Calculated properties

compound & symmetry & case & functional & remark & result \\
\hline
CdAlSbSe & R3m & - & r²SCAN+rVV10 & - & bulk modulus 55 GPa \\
ordered CoGa$_{0.25}$Al$_{0.75}$ & Pmmm, No. 47 & (011)-oriented surface, CoAl termination above CoGa & DFT (r2SCAN) & - & work function 4.11 eV \\
GeCl$_2$F & I4/mmm, No. 139 & - & MS-PBEl & - & calculated bandgap energy 1.24 eV \\
ZrCu$_2$Hg & Fm$\bar{3}$m, No. 225 & - & DFT (PBEsol) & - & minimum optical phonon frequency ω$_{min}$ at the Γ point (imaginary modes negative) 131.3 cm^-1 \\
ordered NbSe$_{0.5}$S$_{0.5}$ & Pmm2, No. 25 & 1 + 1 superlattice & PET-OMat-S (machine-learned potential) & - & bulk modulus 140 GPa \\
wurtzite-stannite MgCu$_2$SiSe$_4$ & - & -1% uniaxial strain along [010] & DFT (PBEsol) & - & directionally averaged hole effective mass (harmonic mean) 0.380 m0; energy difference ΔE with respect to the unstrained lattice 0.456 meV/atom; stress along the uniaxial loading direction (positive for tension) -0.634 GPa \\
Al$_5$P$_2$As$_2$Sb & Imm2, No. 44 & - & PET-OMAD-S (machine-learned potential) & - & average volume per atom 22.9 A^3/atom \\
SrIr$_4$Si$_3$ & P4/mmm, No. 123 & - & DFT (r2SCAN) & - & L* 73; CIELAB a* -2; b* value -3; CIELAB chroma C* 4 \\
ScVO$_3$ & R$\bar{3}$, No. 148 & - & r²SCAN+U and HSE06 & - & ε$_∞$ 4.63; ionic dielectric constant ε$_{ion}$ 13.0; refr. index 2.15; double refraction 0.101; reflectivity below the band gap 0.133; electronic polarisability 7.15 Å³ per formula unit \\
BaPbCr$_2$O$_8$ & C2/m, No. 12 & - & r²SCAN shifted to the HSE06 gap & - & photon energy at which the direct absorption coefficient reaches 1 μm⁻¹ 3.54 eV; calculated optical absorption onset relative to E$_g$ 0.19 eV; photon energy at which the direct absorption coefficient reaches 10 μm⁻¹ 3.59 eV; α$_{dir}$(589 nm) 0.00 per μm; maximum theoretical PV efficiency for a 0.5-micrometer-thick absorber (direct absorption only) 1.1 % \\
NpPd2Ge2 & I4/mmm & - & DFT (LDA) & - & magnetic moment 0.76 μ_B/atom \\
BaCuPuS$_3$ & Cmcm, No. 63 & - & DFT (r2SCAN) & - & effective mass of electrons along the crystallographic c axis 2.2 m0; electron m* (∥ a) 4.6 m0; m$_e$* along b 12 m0 \\
YAuSnTe$_3$ & P2$_1$/m, No. 11 & - & r²SCAN+rVV10 & - & hull distance 74 meV/atom; cohesive energy per atom 3.93 eV atom⁻¹; theoretical density 7.29 g/cm3; energy of formation including the spin-orbit interaction -0.725 eV atom⁻¹ \\
ordered In$_{0.5}$Al$_{0.5}$P & I$\bar{4}$2d, No. 122 & H interstitial defect & r²SCAN with HSE06 band edges & - & E(+/−) - E$_{VBM}$ 1.40 eV; E$_{CBM}$ - E(+/−) 0.95 eV \\
TaPtGa & P63/mmc & - & DFT (r2SCAN) & - & formation energy from the elements -0.56 eV atom⁻¹ \\
CuCo$_3$Pd$_2$Se$_8$ & R3m, No. 160 & - & DFT (r2SCAN) & - & volume-normalised absorption cross-section of a small spherical particle in water over 400–700 nm 16 μm²/μm³; volume-normalised absorption cross-section of a small spherical particle in water over 700–1350 nm 5.4 μm²/μm³ \\
Cs$_3$Mn$_2$Cl$_2$F$_5$ & I4/mmm, No. 139 & - & r²SCAN+U shifted to the HSE06 gap & - & photon energy at which the direct absorption coefficient reaches 1 μm⁻¹ 6.46 eV; calculated optical absorption onset relative to E$_g$ 0.64 eV; photon energy at which the direct absorption coefficient reaches 10 μm⁻¹ 7.19 eV; α$_{dir}$(589 nm) 0.00 per μm; maximum theoretical PV efficiency for a 0.5-micrometer-thick absorber (direct absorption only) 0.0 % \\
MoNi$_2$Ga & P4/mmm, No. 123 & - & hybrid DFT (HSE06) & - & calculated bandgap energy 0.00 eV \\
Na$_4$NpO$_5$ & I4/m, No. 87 & - & hybrid DFT (HSE06) & - & ε$_∞$ 3.18; refr. index 1.78; double refraction 0.058; reflectivity below the band gap 0.079; electronic polarisability 12.9 Å³ per formula unit \\
Ag$_2$CdGeTe$_3$Se & Cm, No. 8 & Te vacancy, site 4b at 0.12 0.23 0.73, in the growth that favours it most & r²SCAN+rVV10 with HSE06 band edges & further charges may be stable & defect formation energy ΔH$_D$,q (q = +2, E$_F$ = E$_V$) 1.88 eV; defect formation energy ΔH$_D$,q (q = +1, E$_F$ = E$_V$) 1.91 eV; defect formation energy ΔH$_D$,q (q = 0, E$_F$ = E$_V$) 1.60 eV \\
CaCoSi$_4$O$_{10}$ & Ccce, No. 68 & at 300 K & r²SCAN+U & - & median phonon group velocity (heat-carrying modes, κ$_{max}$ direction) 1.7 km s⁻¹ \\
Mg$_2$TaVO$_6$ & R3, No. 146 & at 600 K & r²SCAN+U & - & median mean free path of heat-carrying phonons 25 nm; median group velocity of heat-carrying phonons 3.8 km s⁻¹; median lifetime of heat-carrying phonons 4.7 ps \\
CdZn$_5$SSe$_5$ & Cm, No. 8 & +3.6% shear strain between [001] and [010] & DFT (PBEsol) & - & ⟨d$_{NN}$⟩ 2.412 Å; minimum first-shell distance around S 2.317 Å; largest S–ligand distance in the first coordination shell 2.368 Å \\
Ti$_3$TaPd$_2$ & P4/mmm, No. 123 & - & DFT (r2SCAN) & metallic, and in good metals electrons carry most of the heat & B/G ratio 3.97; P-wave velocity V$_P$ 4.84 km s⁻¹; transverse wave speed c$_T$ 2.10 km s⁻¹; average elastic wave velocity v$_m$ 2.37 km s⁻¹; Debye temperature (Θ$_D$) 279 K; κ$_{ph}$,min 0.78 W/m-K \\